Crystal; Symmetry; Method; Highest phonon frequency [cm-1]; Highest longitudinal phonon frequency at gamma [cm-1]; Mean phonon frequency [cm-1]; Debye temperature of the mean phonon frequency [K]; Widest phonon gap [cm-1]; Zero point energy [meV/atom]
ZnMnF6; R-3; r²SCAN+U; 717; 702; 315; 605; 112; 58.6